Within r2SCAN + spin-orbit coupling, Ni$_2$Pd$_6$Au in #12 is found to have an orbital moments (spins along b, Au) of 0.023 μB.
Within r2SCAN + spin-orbit coupling, Ti$_4$Nb$_2$In in #12 is found to have an orbital moments (spins along [0.01 0 1], In) of -0.003 μB, an orbital moments (spins along b, Nb) of -0.006 μB and an orbital moments (spins along b, In) of -0.003 μB.
Within r2SCAN + spin-orbit coupling, MgCoNiSn in #216 is found to have an orbital moments (spins along a, Co) of 0.056 μB and an orbital moments (spins along a, Ni) of 0.013 μB.
Sc$_{12}$MgCo$_6$ in #204 was studied in r2SCAN + spin-orbit coupling, where its orbital moments (spins along a, Sc) equals -0.003 μB and its orbital moments (spins along a, Co) equals 0.031 μB.
Within r2SCAN + spin-orbit coupling, ScHfCoRh in #216 is found to have an orbital moments (spins along a, Sc) of -0.012 μB, an orbital moments (spins along a, Hf) of -0.003 μB, an orbital moments (spins along a, Co) of 0.053 μB and an orbital moments (spins along a, Rh) of 0.022 μB.
Within r2SCAN + spin-orbit coupling, Sc$_4$Co$_3$Ni in #123 is found to have an orbital moments (spins along c, Ni) of 0.028 μB and an orbital moments (spins along a, Ni) of 0.030 μB.
Within r2SCAN + spin-orbit coupling, MnRhAu2 in P4/mmm is found to have an orbital moments (spins along a, Rh) of -0.010 μB.
Within r2SCAN + spin-orbit coupling, V$_2$CrFe in #225 is found to have an orbital moments (spins along a, V) of -0.023 μB, an orbital moments (spins along a, Cr) of -0.007 μB and an orbital moments (spins along a, Fe) of 0.034 μB.